Computed values

We ran DFT-r2SCAN on V2Pd6Au (C2/m) and found that its magnitude of the spin contribution to the vanadium magnetic moment in the presence of SOC is 1.76 μB.
We ran r²SCAN+rVV10 on Cs2Li2PuTe4 (C2/m) and found that its magnitude of the spin contribution to the plutonium magnetic moment in the presence of SOC is 4.30 μB.